DFT-PBEsol gives Pb4S2SeTe (space group P2/m) a volume of the unit cell of 235.6 Å³, a number of formula units Z of 1 and a volume per atom of 29.45 Å³.
DFT-r2SCAN gives Ni<sub>3</sub>AuSe (space group Pm-3m) a volume of the unit cell (Z = 1) of 78.79 Å³ and a volume per atom of 15.76 Å³.
Buckingham (force field) predicts that anatase TiO<sub>2</sub> has a volume of the unit cell of 136.0 Å³ and a number of atoms in the cell of 12.
DFT-PBEsol gives Pd<sub>2</sub>CuAl<sub>3</sub> (space group P-3m1) a volume of the unit cell (6 atoms) of 82.20 Å³.
DFT-PBE gives ordered Hf<sub>0.25</sub>Ti<sub>0.75</sub>Si (space group P2<sub>1</sub>/m) a volume of the unit cell of 249.2 Å³ and a number of atoms in the cell of 16.
DFT-r2SCAN predicts that W<sub>2</sub>ReTcB<sub>2</sub> (space group Cm) has a volume of the unit cell of 141.6 Å³, a number of formula units Z of 2 and a volume per atom of 11.80 Å³.
MACE-MPA-0 (machine-learned potential) gives W3Sn (space group Pm-3n) a volume of the unit cell (8 atoms) of 132.9 Å³.
DFT-PBEsol gives Y<sub>4</sub>Ti<sub>3</sub>SnO<sub>14</sub> (space group R-3m) a volume of the unit cell (hexagonal axes) of 779.2 Å³, a number of atoms in the cell of 66 and a volume per atom of 11.81 Å³.
DFT-r2SCAN gives Hf<sub>5</sub>Zn<sub>3</sub> (space group P4/mmm) a volume of the unit cell (Z = 1) of 151.6 Å³.
DFT-r2SCAN gives FeVS3 (space group R3c) a volume of the unit cell (hexagonal axes) of 513.6 Å³ and a number of atoms in the cell of 30.
DFT-HSE06 gives Zn<sub>4</sub>S<sub>2</sub>SeTe (space group Amm2) a volume of the unit cell of 366.2 Å³ and a number of atoms in the cell of 16.
DFT-r2SCAN gives LaYAl<sub>2</sub>O<sub>6</sub> (space group P-3m1) a volume of the unit cell of 126.0 Å³ and a number of formula units Z of 1.
DFT-r2SCAN gives Y2SiI (space group Fd-3m) a volume of the unit cell of 1825 Å³ and a number of formula units Z of 16.
BLYP predicts that YPd<sub>2</sub>Zn (space group Fm-3m) has a volume of the unit cell (16 atoms) of 306.5 Å³ and a volume per atom of 19.16 Å³.
PBE+D3(BJ) gives Rb<sub>2</sub>Cs<sub>2</sub>PI (space group R-3m) a volume of the unit cell (hexagonal axes, 18 atoms) of 952.5 Å³.
DFT-r2SCAN predicts that Cd5S4Te (space group P3m1) (remark: doubtful: two programs disagree under PBEsol) has a volume of the unit cell (20 atoms) of 543.8 Å³.
DFT-r2SCAN predicts that NiAu<sub>3</sub>As<sub>8</sub> (space group R-3) has a volume of the unit cell (hexagonal axes) of 687.2 Å³, a number of atoms in the cell of 36 and a volume per atom of 19.09 Å³.
MACE-MPA-0 (machine-learned potential) gives TiPd<sub>2</sub>NiSi<sub>4</sub> (space group Pm) a volume of the unit cell of 229.2 Å³ and a number of atoms in the cell of 16.
PET-OMat-S (machine-learned potential) predicts that PtCuOSe (space group R3m) has a volume of the unit cell (hexagonal axes) of 176.1 Å³ and a number of formula units Z of 3.
MACE-MPA-0 (machine-learned potential) gives In<sub>3</sub>Sn<sub>2</sub>PbSb<sub>3</sub> (space group R3) a volume of the unit cell (hexagonal axes, Z = 3) of 831.2 Å³ and a volume per atom of 30.78 Å³.
DFT-r2SCAN gives SrHf<sub>2</sub>Pt<sub>2</sub> (space group I4/mmm) a volume of the unit cell (10 atoms) of 233.8 Å³ and a volume per atom of 23.38 Å³.
DFT-r2SCAN gives Mg<sub>4</sub>H(BH<sub>4</sub>)<sub>7</sub> (space group C2) a volume of the unit cell of 1202 Å³ and a number of formula units Z of 2.
r2SCAN+rVV10 predicts that Nb<sub>2</sub>O<sub>2</sub>(SO<sub>4</sub>)<sub>3</sub> (space group Pna2<sub>1</sub>) has a volume of the unit cell (Z = 4) of 999.4 Å³.
DFT-r2SCAN gives Nb<sub>3</sub>W<sub>2</sub>Mo<sub>2</sub> (space group Fmmm) a volume of the unit cell of 465.0 Å³ and a number of atoms in the cell of 28.